Computed values

monoclinic LiTl3U2Se6 [#12] by r²SCAN+rVV10 => selenium 4p occupation number per atom 4.5, DOS-weighted average of E − EF over occupied Se 4p states -2.79 eV
KNa2LaBr6 [R3] by r²SCAN+rVV10 => potassium 3p occupation number per atom 6.0, centroid of the occupied K 3p PDOS (E_VBM = 0) -11.44 eV, lanthanum 5d occupation number per atom 1.6, lanthanum 4f occupation number per atom 0.2, centroid of the occupied La 4f PDOS (E_VBM = 0) -0.50 eV, bromine 4p occupation number per atom 5.6
orthorhombic Ag3SnCl8 [#21] by r²SCAN+rVV10 => silver 4d occupation number per atom 9.8, DOS-weighted average of E − EF over occupied Ag 4d states -2.52 eV, tin 5s occupation number per atom 1.1, DOS-weighted average of E − EF over occupied Sn 5s states -9.15 eV, tin 5p occupation number per atom 1.8, chlorine 3p occupation number per atom 5.4
Fe5Co [Cmmm] by r²SCAN => iron 3d occupation number per atom 6.8, DOS-weighted average of E − EF over occupied Fe 3d states -2.41 eV, cobalt 3d occupation number per atom 7.8, DOS-weighted average of E − EF over occupied Co 3d states -2.51 eV
Y3Au2Ga4 [C2/m] by r²SCAN => gallium 4p occupation number per atom 2.4, DOS-weighted average of E − EF over occupied Ga 4p states -2.95 eV
orthorhombic YFe2GeC [#63] by r²SCAN => yttrium 4d occupation number per atom 2.1, iron 3d occupation number per atom 6.7, DOS-weighted average of E − EF over occupied Fe 3d states -2.81 eV, germanium 4s occupation number per atom 1.4, DOS-weighted average of E − EF over occupied Ge 4s states -9.69 eV, germanium 4p occupation number per atom 3.2
Cs2Nb3O5F7 [C2/c] by r²SCAN => fluorine 2p occupation number per atom 5.6, centroid of the occupied F 2p PDOS (E_VBM = 0) -3.01 eV
orthorhombic In [#70] by r²SCAN => indium 5s occupation number per atom 1.3, DOS-weighted average of E − EF over occupied In 5s states -4.52 eV, indium 5p occupation number per atom 1.7, DOS-weighted average of E − EF over occupied In 5p states -3.52 eV
hexagonal LaAu6Ga4 [#187] by r²SCAN => gallium 4s occupation number per atom 1.3, DOS-weighted average of E − EF over occupied Ga 4s states -6.86 eV, gallium 4p occupation number per atom 2.4, DOS-weighted average of E − EF over occupied Ga 4p states -3.91 eV
C17H15BrO [P-1] by r²SCAN+rVV10 => carbon 2p occupation number per atom 2.8, centroid of the occupied C 2p PDOS (E_VBM = 0) -4.75 eV, hydrogen 1s occupation number per atom 0.7, centroid of the occupied H 1s PDOS (E_VBM = 0) -5.42 eV, oxygen 2p occupation number per atom 4.6, centroid of the occupied O 2p PDOS (E_VBM = 0) -3.02 eV
orthorhombic Cu2GaSe3 [#44] by r²SCAN => copper 3d occupation number per atom 9.7, DOS-weighted average of E − EF over occupied Cu 3d states -2.17 eV, gallium 4s occupation number per atom 1.1, DOS-weighted average of E − EF over occupied Ga 4s states -7.50 eV, gallium 4p occupation number per atom 1.7, selenium 4p occupation number per atom 4.7
rhombohedral Mn4Rh8Ga3Ge [#166] by r²SCAN => gallium 4p occupation number per atom 2.3, DOS-weighted average of E − EF over occupied Ga 4p states -3.74 eV, germanium 4s occupation number per atom 1.4, DOS-weighted average of E − EF over occupied Ge 4s states -9.80 eV, germanium 4p occupation number per atom 2.8, DOS-weighted average of E − EF over occupied Ge 4p states -4.55 eV